NiAl3 in Pnma was studied in DFT (r2SCAN), where its percent change of axes for 1 percent of volume (a) equals 0.31, its percent change of axes for 1 percent of volume (b) equals 0.32 and its percent change of axes for 1 percent of volume (c) equals 0.36.
Within DFT (r2SCAN), D0a NbPt₃ is found to have a percent change of axes for 1 percent of volume (a) of 0.34, a percent change of axes for 1 percent of volume (b) of 0.33 and a percent change of axes for 1 percent of volume (c) of 0.33.